α-quartz GeO₂ (space group P3₂21) was studied in PBE, where its unit cell volume (Z = 3) equals 129.7 Å³ and its volume per atom equals 14.41 Å³.

GaO (space group Pbca) was studied in r2SCAN, where its unit cell volume (Z = 8) equals 229.0 Å³.

Within PBEsol, HfZr₂TiN₂ (space group Amm2) is found to have a unit-cell volume of 175.7 Å³ and a number of formula units Z of 2.

AlRhF₆ (space group Fm3̄m) was studied in r2SCAN, where its volume of the unit cell (32 atoms) equals 427.5 Å³.

In2GaAs3 (space group Cm) was studied in PBEsol, where its unit cell volume (12 atoms) equals 315.0 Å³.

IrAlS (space group Pmn21) was studied in AM05, where its conventional cell volume (6 atoms) equals 95.28 Å³.

Pt₂Si₃ (space group P3̄m1) was studied in PET-OMAD-S (machine-learned potential), where its cell volume (Z = 1) equals 78.85 Å³.

YbCu3Mn4O12 (space group Im-3) was studied in r2SCAN+U, where its unit cell volume equals 379.2 Å³ and its number of formula units Z equals 2.